{"formula": "LaTa3O9(100) surface", "sg": "C2/m, monoclinic", "case": "terminated by a half layer of O over 2 O and Ta", "xc": "r2SCAN", "surface energy [J/m²]": 1.39}
{"formula": "MgSe(21-30) surface", "sg": "P63/mmc, hexagonal", "xc": "r²SCAN+rVV10", "surface energy [J/m²]": 0.77}
{"formula": "ordered PbHf0.5Zr0.5O3(010) surface", "sg": "Cm, monoclinic", "xc": "r2SCAN", "surface energy [J/m²]": 0.90}
{"formula": "SbAsS3", "sg": "Pnma", "case": "(102) surface, ending in half a plane of S over Sb", "xc": "r²SCAN+rVV10", "surface energy [J/m²]": 0.25}
{"formula": "NaLiMo2O2Br2F8", "sg": "P-1", "case": "(-111) surface", "xc": "r²SCAN+rVV10", "remark": "perhaps lowered by a distortion", "surface energy [J/m²]": 0.14}
{"formula": "Zn2Mn3Cr4SbS8(10-10) surface", "sg": "P31m, trigonal", "xc": "r2SCAN", "surface energy [J/m²]": 0.67}
{"formula": "C8H10Cl2MnN4O2(010) surface", "sg": "C2/c, monoclinic", "case": "terminated by 2 Cl over 4 H (out of C2H4N2), 2 H, 2 O (out of MnC2H2O2), MnC2H2 (out of MnC2H2O2), C2N2 (out of C2H4N2) and 2 C", "xc": "r²SCAN+rVV10", "surface energy [J/m²]": 0.27}
{"formula": "Y2GeO5(10-1) surface", "sg": "C2/c, monoclinic", "case": "terminated by O over O and Y", "xc": "r2SCAN", "surface energy [J/m²]": 1.04}
{"formula": "CsSb(PO4)2(0001) surface", "sg": "P-3, trigonal", "case": "terminated by a half layer of Cs over O", "xc": "r2SCAN", "surface energy [J/m²]": 0.30}
{"formula": "KAuO2(021) surface", "sg": "Pmmm, orthorhombic", "xc": "r²SCAN+rVV10", "surface energy [J/m²]": 0.47}
{"formula": "WIr2(103) surface", "sg": "Pnma, orthorhombic", "xc": "r2SCAN", "surface energy [J/m²]": 3.22}
{"formula": "A15 Ti3Hg", "sg": "Pm-3n", "case": "(211) surface", "xc": "r2SCAN", "surface energy [J/m²]": 1.94}
{"formula": "BaMn2N2(105) surface", "sg": "I4/mmm, tetragonal", "xc": "r2SCAN", "surface energy [J/m²]": 0.96}
{"formula": "MgZn2Te3(110) surface", "sg": "Cmc21, orthorhombic", "xc": "r²SCAN+rVV10", "surface energy [J/m²]": 0.39}
{"formula": "Y4C5", "sg": "Pbam", "case": "(210) surface", "xc": "r²SCAN+rVV10", "surface energy [J/m²]": 1.53}
{"formula": "La3YSi4O13", "sg": "P-1", "case": "(01-1) surface", "xc": "r2SCAN", "surface energy [J/m²]": 1.04}